DFT results

Formula, Symmetry, Functional, Formation energy relative to the convex hull [meV/atom], DOS at the Fermi level [per eV per atom], Unenhanced Sommerfeld coefficient γ [mJ/(mol K²)], D_calc [g/cm3]
Cl9 In1 K3 Mn2, "P-3m1, No. 164", r²SCAN+U+rVV10, 90, 0.12, 4.2, 2.75